Within SevenNet-0 (machine-learned potential), Al₂In₃AsSb₄ (R3m) is found to have a unit cell volume (hexagonal axes) of 975.9 Å³ and a number of atoms in the cell of 30.
ordered MgS₀.₁₂₅Se₀.₈₇₅ (P3m1) was studied in HSE, where its unit cell volume equals 412.2 Å³, its number of atoms in the cell equals 16 and its volume per atom equals 25.76 Å³.
Fe12NiPd3 (Pm-3m) was studied in r²SCAN, where its unit cell volume (16 atoms) equals 201.2 Å³.
Au₅Rb (P6/mmm) was studied in rev-vdW-DF2, where its unit cell volume (Z = 1) equals 132.4 Å³ and its volume per atom equals 22.07 Å³.